Simulation summary

crystal  space group  case  method  remark  result
Na4GeO4  P-1  temperature: 300, grain: 20, mass of: Na, mass: 133.0  Boltzmann equation in r2SCAN, with Na's mass set to 133  -  directionally averaged κ$_L$ at 300 K from the r2SCAN phonon BTE with one element's mass altered 2.03 W/m-K; lattice thermal conductivity along the most conductive direction at 300 K (BTE, r2SCAN, atomic mass of one element changed) 2.20 W/m-K; smallest principal component of the lattice thermal conductivity tensor at 300 K from the Boltzmann transport equation with r²SCAN and a modified mass for one element 1.87 W/m-K; lattice thermal conductivity anisotropy κ$_{max}$/κ$_{min}$ at 300 K with one element's mass changed (BTE, r2SCAN) 1.18; isotopically pure average lattice thermal conductivity at 300 K (r2SCAN, BTE, one element's mass changed) 2.03 W/m-K; mean fractional linewidth ⟨Γ/ω⟩ at T = 300 K from the phonon BTE (r2SCAN, one element assigned a different mass) 3.71 %
GeHfNi  P$\bar{6}$m2  -  OFR2  doubtful: it includes the strain energy of another functional's geometry  formation energy from the elements -0.7 eV atom⁻¹
MgPt4Al3  Pmma  -  DFT-r2SCAN  -  5d-projected electron count per Pt site in the occupied bands 9.1; occupied Pt 5d band center relative to the Fermi level -4.30 eV; 3p-projected electron count per Al site in the occupied bands 2.3; occupied Al 3p band center relative to the Fermi level -5.00 eV
BaCuNiO$_5$Y  P4mm  -  DFT-r2SCAN  -  N(E) within ~0.2 eV of E$_F$ 0.412 states/eV per atom